Computed values

| Formula | Symmetry | Case | Method | Remark | κl,avg (300 K, BTE, r2SCAN, mass of one element modified) [W/m-K] | Largest eigenvalue of κ_lat (r2SCAN, phonon BTE, T = 300 K, one element's mass altered) [W/m-K] | κ_lat along the lowest-conductivity axis (T = 300 K, BTE, r²SCAN, mass of one atomic species changed) [W/m-K] | Ratio of κph along the most conductive direction to that along the least conductive at room temperature with one element assigned a different mass (Boltzmann transport, r²SCAN meta-GGA) | Isotopically pure average lattice thermal conductivity at room temperature (r2SCAN, BTE, one element's mass changed) [W/m-K] | r2SCAN phonon thermal conductivity in the a direction at room temperature from Boltzmann transport theory with one element's mass artificially altered [W/m-K] |
|---|---|---|---|---|---|---|---|---|---|---|
| trigonal ScTe2 | P-3m1 | temperature: 300, mass of: Sc, mass: 200.0 | Boltzmann equation in r²SCAN+rVV10, with Sc's mass set to 200 | without scattering by electrons; metallic, and in good metals electrons carry most of the heat; the lattice part leaves out scattering by electrons, so may be too high | 3.33 | 4.42 | 1.15 | 3.85 | 3.35 | 4.42 |